Simulation summary

Task: estimate the PBEsol result for Au3Pt (No. 139).
Answer: basal-plane ρλ 11.27 10⁻¹⁶ Ω m² and ρ_0 × λ (∥ c) 9.655 10⁻¹⁶ Ω m²